Simulation summary

r2SCAN+rVV10 predicts that RbAlThSe4 [P21/m, #11] has a cell volume of 414.4 Å³ and a number of formula units Z of 2.
PET-MAD-S 1.6 (machine-learned potential) predicts that Mg3As2P4 [P-43m, #215] has a cell volume (Z = 1) of 198.1 Å³ and a volume per atom of 22.01 Å³.
r²SCAN gives La5Zn [C2/m, #12] a cell volume of 413.0 Å³ and a number of atoms in the cell of 12.
SevenNet-0 (machine-learned potential) predicts that Pb3GeSi4C4Sn4 [C2] (remark: doubtful: it relaxed to a cell whose proportions differ from the given one's by over 8%) has a cell volume (Z = 2) of 664.4 Å³ and a volume per atom of 20.76 Å³.
PET-OMat-S (machine-learned potential) predicts that CdZn2HgSe4 [I-4, #82] has a cell volume of 428.1 Å³ and a number of formula units Z of 2.
r²SCAN gives Ti5Hg3 [P4/mmm] a cell volume of 145.6 Å³ and a number of atoms in the cell of 8.
r²SCAN gives SrRh3P3 [C2/m] a cell volume (Z = 4) of 515.5 Å³.
PBEsol gives Mg4Ag3Ga [P4/mmm] a cell volume (Z = 1) of 143.2 Å³.
PET-OMat-S (machine-learned potential) gives Li5Co2S4Br [Imm2, #44] a cell volume (24 atoms) of 403.3 Å³.
r2SCAN+D4 gives Zn2SeCl2 [I-4m2] a cell volume (10 atoms) of 236.7 Å³.
r2SCAN+U predicts that Tl2NiMnO6 [R3, #146] has a cell volume (hexagonal axes, 30 atoms) of 335.4 Å³.
PBEsol gives AgGaSe2O8 [C2/m] a cell volume (Z = 2) of 322.8 Å³.
LDA gives SiSTe [P2/m, #10] a cell volume (Z = 2) of 132.4 Å³ and a volume per atom of 22.07 Å³.
PBEsol predicts that Ga2AlSb3 [P3m1, #156] has a cell volume (Z = 2) of 344.6 Å³.
PBE+D3(BJ) predicts that SnSSe [P3m1] has a cell volume (Z = 3) of 216.4 Å³ and a volume per atom of 24.04 Å³.
PBEsol predicts that La2CdCu [P4/mmm] has a cell volume of 102.9 Å³ and a number of formula units Z of 1.